Cs2MoOCl5(100) surface (I4mm, #107), film 7.2 angstroms in thickness
functional: r2SCAN+D3(BJ)
calculated bandgap energy: 1.68 eV

GaAl2BP4 (P3m1, #156)
functional: DFT (PBEsol)
calculated bandgap energy: 0.76 eV

Hf2Ni2Ga (P4/mbm)
functional: HSE06 hybrid DFT
calculated bandgap energy: 0.00 eV

Fr6PoO6 (R-3, #148)
functional: r2SCAN+rVV10
calculated bandgap energy: 1.52 eV

Tm3YS6 (R3, #146)
functional: HSE06 hybrid DFT
remark: 4f levels left out
calculated bandgap energy: 3.47 eV

Lu2CBr2 (P-3m1, #164)
functional: HSE06 hybrid DFT
calculated bandgap energy: 1.57 eV

NbTe4 (P4/mcc), +1.5% uniaxial strain along [001]
functional: AM05
calculated bandgap energy: 0.00 eV
expt.: unstrained NbTe4 (P4/mcc): band gap = 0 eV (metallic, no gap)

Rb5KF5 (C2/m, #12)
functional: HSE06 hybrid DFT
calculated bandgap energy: 0.00 eV

MgCdZn4Se6 (P3m1, #156), uniaxial strain ∥ [1-100]: -2.25%, transverse dimensions constant
functional: DFT-LDA
calculated bandgap energy: 0.69 eV

TiCuAl2 (P4/mmm, #123)
functional: WC
calculated bandgap energy: 0.00 eV

YFe4Sb12 (Im-3)
functional: r2SCAN meta-GGA
calculated bandgap energy: 0.00 eV

ZrSnO4 (I4_1md, #109)
functional: GW (G0W0@r2SCAN)
calculated bandgap energy: 4.23 eV

Ta6MnGa (Pm-3, #200)
functional: r2SCAN meta-GGA
calculated bandgap energy: 0.00 eV

PtPS (Pbcn, #60)
functional: HSE06 hybrid DFT
calculated bandgap energy: 2.46 eV

TiNi2Al5 (I4/mmm, #139)
functional: DFT (PBEsol)
calculated bandgap energy: 0.00 eV

In3UBr2Cl6 (C2/m)
functional: HSE06 hybrid DFT
calculated bandgap energy: 0.82 eV

C15H14F3N3O3 (P-1, #2)
functional: r2SCAN+rVV10
calculated bandgap energy: 2.81 eV

Sc4HfTiIn6 (I4/mmm)
functional: HSE06 hybrid DFT
calculated bandgap energy: 0.00 eV

MnInGaF6 (P312, #149)
functional: HSE06 hybrid DFT
calculated bandgap energy: 4.32 eV

V7Ru (I4/mmm, #139), -4.5% axial strain in the [001] direction
functional: DFT (PBEsol)
calculated bandgap energy: 0.00 eV

Mn2VBr6 (C2/m)
functional: HSE06 hybrid DFT
calculated bandgap energy: 3.55 eV

Na3CeSc3Se8 (R-3m)
functional: r2SCAN+rVV10
calculated bandgap energy: 1.06 eV

Hf4CN3 (I4/mmm)
functional: HSE06 hybrid DFT
calculated bandgap energy: 0.00 eV

InAsO4 (Cmcm, #63)
functional: HSE06 hybrid DFT
calculated bandgap energy: 3.42 eV